DFT results

Formula	Symmetry	Theory	Result
tetragonal sodium yttrium tetrafluoride	P4/mmm	r2SCAN meta-GGA	unit cell volume (Z = 1) 77.85 Å³
hexagonal Hf3Zr3FeSb2	P-62m	PET-OMat-S (machine-learned potential)	cell volume 189.3 Å³; number of formula units Z 1
Si2N2O	Cmc21	PET-OMat-S+D3(BJ) (machine-learned potential)	volume of the conventional unit cell (Z = 4) 237.5 Å³
tetragonal Y3MgIn2	P4/mmm	r2SCAN meta-GGA	volume of the unit cell (6 atoms) 160.0 Å³
monoclinic thallium bismuth diselenide	C2/m	rev-vdW-DF2	volume of the unit cell 244.1 Å³; number of formula units Z 2
tetragonal W8Zn	I4/mmm	PET-OMat-S (machine-learned potential)	unit cell volume (Z = 2) 288.4 Å³
hexagonal Hf2AuC	P6_3/mmc	r2SCAN meta-GGA	unit cell volume (Z = 2) 131.0 Å³
monoclinic TlEr2W2O8(AsO4)	C2/c	PBE0	conventional cell volume (72 atoms) 1395 Å³; volume per atom 19.38 Å³
orthorhombic FeRhPtAl	Pmmm	DFT (PBEsol)	unit cell volume (4 atoms) 54.03 Å³
Ti2CoCu	P4/mmm	EAM (force field)	cell volume V (Z = 1) 57.78 Å³
orthorhombic K2Hg2Sb2Te5S	Pmn2_1	r2SCANh	unit cell volume (24 atoms) 883.7 Å³
cubic CoNi3Cu8	Pm-3m	SevenNet-l3i5 (machine-learned potential)	unit cell volume (12 atoms) 163.3 Å³
trigonal AlGaN2	P3m1	DFT-LDA	unit cell volume 42.81 Å³; number of atoms in the cell 4
HfSnO4	P21212	CHGNet 0.3.0 (machine-learned potential)	volume of the unit cell (12 atoms) 149.0 Å³; volume per atom 12.42 Å³
tetragonal CsGeBrI2	P4/mmm	r2SCAN meta-GGA	unit cell volume (5 atoms) 197.4 Å³
tetragonal TiIrCoAl	P4mm	MACE-MPA-0 (machine-learned potential)	cell volume (4 atoms) 53.78 Å³; volume per atom 13.45 Å³
NbZrGeO6	P3m1	DFT (PBE)	unit cell volume 101.2 Å³; number of atoms in the cell 9; volume per atom 11.24 Å³
Y4AsSb3	Cmmm	PET-MAD-S 1.6 (machine-learned potential)	unit cell volume 455.8 Å³; number of formula units Z 2; volume per atom 28.49 Å³
orthorhombic TiAsO3	Fmm2	r2SCAN+U+rVV10	volume of the conventional unit cell 498.0 Å³; number of formula units Z 8
cubic Hg7Cd24RhTe32	P-43m	r2SCAN+rVV10	conventional cell volume (Z = 1) 2201 Å³; volume per atom 34.39 Å³
rhombohedral Sc2CuAl3	R-3m	BEEF-vdW	volume of the unit cell (hexagonal axes, 18 atoms) 311.1 Å³
orthorhombic Nb11Cr	Cmmm	r2SCAN meta-GGA	unit cell volume 419.1 Å³; number of atoms in the cell 24; volume per atom 17.46 Å³
tetragonal LaGdO2Br2	P4mm	r2SCAN+rVV10	unit cell volume 123.7 Å³; number of formula units Z 1
trigonal BaPb2F6	P31c	HSEsol	conventional cell volume 289.8 Å³; number of formula units Z 2